Computed values

formula	symmetry	functional	remark	result
orthorhombic NbNi₂	Immm, no. 71	TM	-	conventional cell volume 76.30 Å³; number of atoms in the cell 6
monoclinic AsGeHNa₂	P2₁/m, no. 11	r2SCAN+rVV10	-	cell volume V 196.4 Å³; number of formula units Z 2
hexagonal Hf₃Ru₂	P6₃/m, no. 176	PET-MAD-S 1.6 (machine-learned potential)	-	unit cell volume (Z = 2) 194.7 Å³
trigonal CrLiS₂	P3̄m1, no. 164	r2SCAN+rVV10	-	unit cell volume 61.96 Å³; number of atoms in the cell 4
Co6Al5Si	Cmmm	DFT (r2SCAN)	doubtful	cell volume V 267.5 Å³; number of formula units Z 2
orthorhombic Nb₂O₄Rb	Cmc2₁, no. 36	DFT-PBEsol	-	volume of the unit cell (Z = 4) 421.7 Å³
rhombohedral Pd₃PtSe₈	R3̄, no. 148	DFT-PBEsol	-	volume of the unit cell (hexagonal axes, 36 atoms) 694.1 Å³; volume per atom 19.28 Å³
H-phase AlCTi₂	-	MS2	-	conventional cell volume (Z = 2) 110.4 Å³
hafnon (HfO₄Si)	-	DFT (r2SCAN)	-	conventional cell volume 258.0 Å³; number of atoms in the cell 24
orthorhombic AlN₃W₂	Immm, no. 71	PET-MAD-S 1.6 (machine-learned potential)	-	unit cell volume 113.7 Å³; number of formula units Z 2
tetragonal LiS₂Y	P4/mmm, no. 123	PET-OMat-S (machine-learned potential)	-	conventional cell volume 81.43 Å³; number of atoms in the cell 4
monoclinic In₈Mg₃S₁₆Zn	P2/m, no. 10	DFT (r2SCAN)	-	unit cell volume (28 atoms) 619.1 Å³
trigonal IrPd₂Te₆	P3̄1m, no. 162	r2SCAN+rVV10	-	unit cell volume 220.0 Å³; number of atoms in the cell 9; volume per atom 24.44 Å³
tetragonal AlTa₂	I4/mcm, no. 140	DFT-PBEsol	-	volume of the unit cell (Z = 4) 202.0 Å³
rhombohedral F₆InTi	R3̄, no. 148	DFT (LDA)	doubtful: it relaxed to a cell whose proportions differ from the given one's by over 8%	unit cell volume (hexagonal axes) 310.8 Å³; number of formula units Z 3
Ru3HgSiGe	I4/mmm	PET-OMat-S (machine-learned potential)	-	unit cell volume 352.7 Å³; number of formula units Z 4
monoclinic AsGa₄Sb₃	Cm, no. 8	BLYP+D3	-	volume of the conventional unit cell 466.8 Å³; number of atoms in the cell 16; volume per atom 29.18 Å³
monoclinic Ag₄CdCu	C2/m, no. 12	DFT-PBEsol	-	unit cell volume (12 atoms) 195.2 Å³; volume per atom 16.27 Å³
tetragonal AgAl₂AsSe₂	I4̄m2, no. 119	WC	-	volume of the unit cell (12 atoms) 290.8 Å³
rhombohedral Cl₆CsNb	R3̄m, no. 166	r2SCAN+rVV10	-	unit cell volume (hexagonal axes, 24 atoms) 702.2 Å³; volume per atom 29.26 Å³
monoclinic GeP₈Si₅	Cc, no. 9	DFT-PBE	-	volume of the conventional unit cell 1169 Å³; number of atoms in the cell 56; volume per atom 20.87 Å³
monoclinic Ag₄AuSn	C2, no. 5	rev-vdW-DF2	-	unit cell volume 218.3 Å³; number of formula units Z 2; volume per atom 18.20 Å³
triclinic AlAs₂Ga₂Sb	P1, no. 1	DFT-PBE	-	unit-cell volume 309.3 Å³; number of atoms in the cell 12
hexagonal AgCo₂Ti	P6̄m2, no. 187	EAM (force field)	-	unit cell volume 57.51 Å³; number of formula units Z 1; volume per atom 14.38 Å³